DFT results

* CaMo$_2$Ge$_2$C (space group P4/mmm): r2SCAN size of the Mo NMR quadrupolar coupling C$_Q$ 9.87 MHz, highest zero-field quadrupole resonance frequency of the Mo nuclei 2.75 MHz, electric field gradient V$_{zz}$ at Ge 1.26 ×10²¹ V/m², electric field gradient asymmetry η at the germanium nucleus 0.00, size of the Ge NMR quadrupolar coupling C$_Q$ 5.98 MHz, highest zero-field quadrupole resonance frequency of the Ge nuclei 0.996 MHz
* La$_4$Re$_6$O$_{19}$ (space group I23): r2SCAN largest local moment 0.37 Bohr magnetons, saturation magnetization 0.00 T, absolute spin polarisation at the Fermi level 0.00 %, magnetic energy difference ΔE = E$_{other}$ − E$_{FM}$ (lowest-energy other order) -6 meV per magnetic atom
* TlSe-type In$_{0.5}$Ga$_{0.5}$Te: r2SCAN+rVV10 (remark: has imaginary modes; without LO-TO splitting) highest optical phonon frequency at Γ 227 cm^-1
* Pd$_2$Pt$_4$Cu (space group C2/m): r2SCAN K$_0$ 230 GPa
* rutile GeO$_2$ (space group P4$_2$/mnm), C interstitial migration, 2+ charge state: HSE06 E$_{mig}$ for 3D diffusion 3.30 eV
* TlGaO$_2$ (space group Ima2): r2SCAN + spin-orbit coupling spin splitting ΔE$_{VB}$ 7 meV, CB spin splitting 120 meV
* ordered Sr$_{0.5}$Ca$_{0.5}$O (space group R-3m), (10-14) face, outermost layer SrCaO$_2$, subsurface SrCaO$_2$, from the bulk band edges: r2SCAN E$_{vac}$ − E$_{VBM}$ 4.09 eV
* CsBaSiO3(OH) (space group P21): r2SCAN size of the Ba NMR quadrupolar coupling C$_Q$ 71.0 MHz, highest zero-field quadrupole resonance frequency of the Ba nuclei 40.0 MHz, electric field gradient V$_{zz}$ at H 2.39 ×10²¹ V/m², electric field gradient asymmetry η at the hydrogen nucleus 0.12, size of the H NMR quadrupolar coupling C$_Q$ 0.165 MHz, highest zero-field quadrupole resonance frequency of the H nuclei 0.129 MHz
* TlAgBr2Cl2 (space group #8): PET-OMat-S+D3(BJ) (machine-learned potential) (remark: without LO-TO splitting) highest optical phonon frequency at Γ 241 cm^-1
* Bi$_2$CdSe$_4$ (space group R-3m), (0001) face: r2SCAN+D4 E$_{vac}$ − E$_{VBM}$ 6.01 eV
* CsCrF$_4$ (space group P-62m): r2SCAN+U density of states effective mass for electrons 4.2 m₀, 300 K effective density of conduction-band states N$_C$ 2.1e+20 cm^-3, energy separation to the next conduction band of the same spin 0.08 eV, m$_h$* (DOS) 22 m₀, effective density of states in the valence band at 300 K 2.6e+21 cm^-3, energy separation to the next valence band of the same spin 0.09 eV
* YPt6Zn (space group P4/mmm): r2SCAN L* value 80, redness (a*) -3, CIELAB b* -7, CIELAB chroma 7
* NaInH$_4$ (space group Cmcm): r2SCAN+D3(BJ) hole effective mass (harmonic mean over directions) 0.969 m₀
* PtAu2Cu9 (space group P-3m1): MACE-MPA-0 (machine-learned potential) polycrystalline shear modulus in the Voigt-Reuss-Hill approximation 51.10 GPa, VRH Young's modulus 137.0 GPa, C$_{11}$ 226.9 GPa, C$_{12}$ 108.1 GPa, C$_{13}$ 93.50 GPa, C$_{33}$ 242.5 GPa
* ordered Cd$_{0.4}$Zn$_{0.6}$Se$_{0.6}$Te$_{0.4}$ (space group R3m): SevenNet-0 (machine-learned potential) (remark: without LO-TO splitting) highest optical phonon frequency at Γ 197 cm^-1
* V$_3$Cr$_5$Ag$_2$ (space group P4/nmm): r2SCAN (remark: the magnetic order is undecided) largest local moment 2.30 Bohr magnetons, saturation magnetization 0.05 T, absolute spin polarisation at the Fermi level 49 %
* alpha-LiSiON: r2SCAN effective e$_{33}$ along the optimum direction 1.15 C/m², maximum d$_{33}$ over all directions 4.3 pC/N, largest piezoelectric shear constant d 5.6 pC/N, absolute value of the hydrostatic piezoelectric modulus d$_h$ 1.4 pC/N, effective g$_{33}$ along the optimum direction 53.8 mV m/N, (k_t²)_max 5.6 %
* SrCaNF (space group R3m), Ca-on-Sr antisite (Ca$_\text{Sr}$), defect formation energy minimized over growth conditions: r2SCAN with HSE06 band edges E$_{form}$ at the VBM (q = 0) 0.00 eV, E$_{form}$ at the VBM (q = -1) 2.99 eV, E$_{form}$ at the VBM (q = -2) 6.14 eV
* PtTeICl (space group P2$_1$/m): r2SCAN+rVV10 hull distance 1 meV atom⁻¹, cohesive energy (E$_{coh}$) 3.32 eV atom⁻¹, calculated density 7.76 g cm⁻³, E$_{form}$ (SOC) -0.443 eV atom⁻¹
* CaBi$_2$TiO$_6$ (space group R3): r2SCAN electric field gradient V$_{zz}$ at Ca 2.39 ×10²¹ V/m², electric field gradient asymmetry η at the calcium nucleus 0.00, size of the Ca NMR quadrupolar coupling C$_Q$ 2.36 MHz, highest zero-field quadrupole resonance frequency of the Ca nuclei 0.505 MHz, electric field gradient V$_{zz}$ at Ti 3.04 ×10²¹ V/m², electric field gradient asymmetry η at the titanium nucleus 0.00
* Ba$_2$AuO$_2$Cl (space group R-3m), neutral O vacancy (V$_\text{O}$), cell size N$_{atoms}$ = 42: mBEEF calculated largest spacing between adjacent energy levels near the Fermi level 2.228 eV, calculated ε(lowest unoccupied) − ε(highest occupied) 2.228 eV
* C16H10AuN6NaS6 (space group #14): r2SCAN+rVV10 shifted to the HSE06 gap long-wavelength limit of the optical refractive index n$_∞$ 2.13, clamped-ion dielectric permittivity ε(∞) 4.55, RI at 589 nm 2.70, birefringence in the long-wavelength limit 0.946, Δn(589 nm) 1.991, threshold energy for direct absorption of 1 per micrometer 2.21 eV
* SrNiMnZn (space group R3m): r2SCAN calculated density 5.131 g cm⁻³, mean nearest-neighbour distance 2.640 angstrom, cell length a 4.271 angstrom, length of lattice vector c 16.39 angstrom, ⟨d$_{NN}$⟩ (Mn site, 6-fold coordination) 2.557 angstrom
* SrSO$_4$ (space group I4$_1$/a): r2SCAN K$_0$ 82 GPa; vs measured: SrSO4 (celestine, Pnma): bulk modulus 81.9 GPa (adiabatic)
* Ta2NbMoB4 (space group Amm2): r2SCAN average Bader volume per Ta atom 12.6 Å3, average Bader volume per Nb atom 12.4 Å3, average Bader volume per Mo atom 13.7 Å3, average Bader volume per B atom 9.2 Å3
* Y$_6$CTe$_3$Se$_2$ (space group C2/m): r2SCAN+rVV10 D(E$_F$) 0.40 per eV per atom
* Li4CaAs2 (space group R-3m): r2SCAN shifted to the HSE06 gap calculated energy difference ΔE (absorption onset minus band gap) 1.10 eV, threshold energy for direct absorption of 10 per micrometer 2.90 eV, direct absorption coefficient at 589 nm 0.00 per μm, η$_{max}$ of an ideal 0.5 μm thick solar cell (direct transitions only) 5.6 %
* Li$_2$BiNpTe$_4$ (space group P2/m): r2SCAN+rVV10 nearest-neighbour bond length d(Li–Te) 3.03 angstrom, nearest-neighbour bond length d(Bi–Te) 3.14 angstrom, nearest-neighbour bond length d(Np–Te) 3.15 angstrom
* Ta$_2$Pd$_4$Au$_3$ (space group C2/m): r2SCAN+SOC calculated energy gap 0.00 eV
* SrCa4Mg (space group P4/mmm): GAM density of states within about 0.2 eV of the Fermi energy 1.119 states/eV per atom
* MnUO$_4$ (space group Imma): r2SCAN+U K$_0$ 93 GPa
* Na$_2$Ba$_6$Nb$_2$O$_9$(PO$_4$)$_2$ (space group P-3m1): r2SCAN density of states effective mass for electrons 2.4 m₀, 300 K effective density of conduction-band states N$_C$ 9.1e+19 cm^-3, E$_{CB2}$ − E$_{CB1}$ 0.10 eV, hole effective mass 3.7 m₀, m$_h$* (DOS) 4.3 m₀, effective density of states in the valence band at 300 K 2.2e+20 cm^-3